DFT results

formula  symmetry  system  method  remark  result
Nd2O2(CN2)  P-3m1  electrons  DFT-HSE06  -  max. power factor/τ (T = 300 K) 13 ×10¹⁰ W/(m K² s); max. power factor/τ (T = 600 K) 31 ×10¹⁰ W/(m K² s); max. power factor/τ (T = 900 K) 44 ×10¹⁰ W/(m K² s)
orthorhombic BaCaGe  #62  electron carriers  r²SCAN with spin–orbit coupling  The undoped crystal's own electrons and holes change the coefficient by 10 μV/K or more up to 10¹⁸ per cm³ at 600 K and up to 10¹⁹ at 900 K, and the second set's often at heavier doping and lower temperature too. Those values hang on the gap, and on giving electrons and holes the same relaxation time. r2SCAN usually makes a gap too narrow. HSE06 gives these bands a gap of 0.68 eV  peak τ-scaled power factor σS²/τ at 600 K under the constraint abs(S) ≥ 100 μV K⁻¹ 8.5 ×10¹⁰ W/(m K² s)
cubic silver orthothiophosphate (Ag3PS4)  #218  electron carriers  HSE06 with spin–orbit coupling  -  peak τ-scaled power factor σS²/τ at 900 K under the constraint abs(S) ≥ 100 μV K⁻¹ 10 ×10¹⁰ W/(m K² s)
orthorhombic NaHgPO4  #63  hole carriers  r²SCAN with spin–orbit coupling  -  max. power factor/τ (T = 300 K) 24 ×10¹⁰ W/(m K² s); max. power factor/τ (T = 600 K) 37 ×10¹⁰ W/(m K² s); max. power factor/τ (T = 900 K) 40 ×10¹⁰ W/(m K² s)
FeSi-type rhodium monogermanide  -  electron carriers  HSE06 with spin–orbit coupling  -  max. power factor/τ (T = 300 K) 2.6 ×10¹⁰ W/(m K² s); max. power factor/τ (T = 600 K) 6.5 ×10¹⁰ W/(m K² s); max. power factor/τ (T = 900 K) 8.9 ×10¹⁰ W/(m K² s)
rhombohedral CdGa4As4S  #160  electron carriers  r²SCAN with spin–orbit coupling  -  peak τ-scaled power factor σS²/τ at 300 K under the constraint abs(S) ≥ 100 μV K⁻¹ 0.95 ×10¹⁰ W/(m K² s); peak τ-scaled power factor σS²/τ at 600 K under the constraint abs(S) ≥ 100 μV K⁻¹ 2.6 ×10¹⁰ W/(m K² s)
tetragonal Ta2NiRuSn2  #122  hole carriers  r²SCAN with spin–orbit coupling  The undoped crystal's own electrons and holes change the coefficient by 10 μV/K or more up to 10¹⁹ per cm³ at 600 K and up to 10²⁰ at 900 K, and the second set's often at heavier doping and lower temperature too. Those values, of which some even have their sign reversed, hang on the gap, and on giving electrons and holes the same relaxation time. HSE06 gives these bands a gap of 0.64 eV  peak τ-scaled power factor σS²/τ at 300 K under the constraint abs(S) ≥ 100 μV K⁻¹ 2.9 ×10¹⁰ W/(m K² s)
rhombohedral ordered Mg0.5Hg0.5S  #160  electron carriers  HSE06 with spin–orbit coupling  -  max. power factor/τ (T = 300 K) 1.6 ×10¹⁰ W/(m K² s); max. power factor/τ (T = 600 K) 4.5 ×10¹⁰ W/(m K² s); max. power factor/τ (T = 900 K) 8.1 ×10¹⁰ W/(m K² s)
monoclinic CaSn5Se6  #12  hole carriers  r²SCAN with spin–orbit coupling  The undoped crystal's own electrons and holes change the coefficient by 10 μV/K or more up to 10¹⁹ per cm³ at 600 K and up to 10¹⁹ at 900 K, and the second set's often at heavier doping and lower temperature too. Those values hang on the gap, and on giving electrons and holes the same relaxation time. r2SCAN usually makes a gap too narrow. HSE06 gives these bands a gap of 0.35 eV  max. power factor/τ (T = 300 K) 9.9 ×10¹⁰ W/(m K² s); max. power factor/τ (T = 600 K) 31 ×10¹⁰ W/(m K² s); max. power factor/τ (T = 900 K) 55 ×10¹⁰ W/(m K² s)
tetragonal HoBi2O4Br  #123  electron carriers  DFT-HSE06  -  max. power factor/τ (T = 300 K) 2.3 ×10¹⁰ W/(m K² s); max. power factor/τ (T = 600 K) 6.4 ×10¹⁰ W/(m K² s); max. power factor/τ (T = 900 K) 12 ×10¹⁰ W/(m K² s)
orthorhombic Ga2GeO5  #58  hole carriers  r²SCAN with spin–orbit coupling  The holes are so heavy that they may hop rather than move in bands, which the calculation assumes  max. power factor/τ (T = 300 K) 8.7 ×10¹⁰ W/(m K² s); max. power factor/τ (T = 600 K) 12 ×10¹⁰ W/(m K² s); max. power factor/τ (T = 900 K) 14 ×10¹⁰ W/(m K² s)
monoclinic ZrTeO5  #15  electron carriers  HSE06 with spin–orbit coupling  -  peak τ-scaled power factor σS²/τ at 900 K under the constraint abs(S) ≥ 100 μV K⁻¹ 19 ×10¹⁰ W/(m K² s)
monoclinic selenium monosulfide (SeS)  #5  electron carriers  HSE06 with spin–orbit coupling  -  max. power factor/τ (T = 300 K) 14 ×10¹⁰ W/(m K² s); max. power factor/τ (T = 600 K) 36 ×10¹⁰ W/(m K² s); max. power factor/τ (T = 900 K) 58 ×10¹⁰ W/(m K² s)
tetragonal ordered Sn0.8Ge0.2Se  #79  hole carriers  HSE06 with spin–orbit coupling  -  peak τ-scaled power factor σS²/τ at 300 K under the constraint abs(S) ≥ 100 μV K⁻¹ 9.4 ×10¹⁰ W/(m K² s); peak τ-scaled power factor σS²/τ at 600 K under the constraint abs(S) ≥ 100 μV K⁻¹ 60 ×10¹⁰ W/(m K² s)
PtSiS  Pca21  holes  HSE06 with spin–orbit coupling  -  max. power factor/τ (T = 300 K) 23 ×10¹⁰ W/(m K² s); max. power factor/τ (T = 600 K) 57 ×10¹⁰ W/(m K² s); max. power factor/τ (T = 900 K) 87 ×10¹⁰ W/(m K² s)
tetragonal RhSbO4  #109  electron carriers  HSE06 with spin–orbit coupling  -  max. power factor/τ (T = 300 K) 2.8 ×10¹⁰ W/(m K² s); max. power factor/τ (T = 600 K) 7.6 ×10¹⁰ W/(m K² s); max. power factor/τ (T = 900 K) 14 ×10¹⁰ W/(m K² s)
Bi2AsS2  C2/m  electrons  r²SCAN with spin–orbit coupling  The undoped crystal's own electrons and holes change the coefficient by 10 μV/K or more up to 10¹⁹ per cm³ at 300 K, up to 10²⁰ at 600 K and up to 10²⁰ at 900 K, and the second set's often at heavier doping and lower temperature too. Those values hang on the gap, and on giving electrons and holes the same relaxation time. r2SCAN usually makes a gap too narrow. HSE06 gives these bands a gap of 0.12 eV  max. power factor/τ (T = 300 K) 6.6 ×10¹⁰ W/(m K² s); max. power factor/τ (T = 600 K) 16 ×10¹⁰ W/(m K² s); max. power factor/τ (T = 900 K) 31 ×10¹⁰ W/(m K² s)
monoclinic ScV3O9  #15  hole carriers  HSE06 with spin–orbit coupling  The holes are so heavy that they may hop rather than move in bands, which the calculation assumes  max. power factor/τ (T = 300 K) 8.5 ×10¹⁰ W/(m K² s); max. power factor/τ (T = 600 K) 11 ×10¹⁰ W/(m K² s); max. power factor/τ (T = 900 K) 11 ×10¹⁰ W/(m K² s)
trigonal ordered CdSe0.5S0.5  #156  electron carriers  r²SCAN with spin–orbit coupling  -  max. power factor/τ (T = 300 K) 1.4 ×10¹⁰ W/(m K² s); max. power factor/τ (T = 600 K) 3.9 ×10¹⁰ W/(m K² s); max. power factor/τ (T = 900 K) 7.1 ×10¹⁰ W/(m K² s)
CuAu-ordered copper aluminium disulphide  -  hole carriers  r²SCAN with spin–orbit coupling  -  max. power factor/τ (T = 300 K) 11 ×10¹⁰ W/(m K² s); max. power factor/τ (T = 600 K) 39 ×10¹⁰ W/(m K² s); max. power factor/τ (T = 900 K) 60 ×10¹⁰ W/(m K² s)
monoclinic Y4TiO4Se4  #12  hole carriers  r²SCAN with spin–orbit coupling  The undoped crystal's own electrons and holes change the coefficient by 10 μV/K or more up to 10¹⁸ per cm³ at 600 K and up to 10²⁰ at 900 K, and the second set's often at heavier doping and lower temperature too. Those values, of which some even have their sign reversed, hang on the gap, and on giving electrons and holes the same relaxation time. r2SCAN usually makes a gap too narrow. HSE06 gives these bands a gap of 1.18 eV  max. power factor/τ (T = 300 K) 19 ×10¹⁰ W/(m K² s); max. power factor/τ (T = 600 K) 38 ×10¹⁰ W/(m K² s); max. power factor/τ (T = 900 K) 46 ×10¹⁰ W/(m K² s)
tetragonal Sr4Zr3O10  #139  electron carriers  r²SCAN with spin–orbit coupling  -  max. power factor/τ (T = 300 K) 6.2 ×10¹⁰ W/(m K² s); max. power factor/τ (T = 600 K) 15 ×10¹⁰ W/(m K² s); max. power factor/τ (T = 900 K) 29 ×10¹⁰ W/(m K² s)
dehydroxylated pyrophyllite (Al2Si4O11)  #2  electron carriers  HSE06 with spin–orbit coupling  -  max. power factor/τ (T = 300 K) 2.9 ×10¹⁰ W/(m K² s); max. power factor/τ (T = 600 K) 8.3 ×10¹⁰ W/(m K² s); max. power factor/τ (T = 900 K) 15 ×10¹⁰ W/(m K² s)
CdZn2O3  Cc  electrons  HSE06 with spin–orbit coupling  -  max. power factor/τ (T = 300 K) 1.9 ×10¹⁰ W/(m K² s); max. power factor/τ (T = 600 K) 5.1 ×10¹⁰ W/(m K² s); max. power factor/τ (T = 900 K) 9.3 ×10¹⁰ W/(m K² s)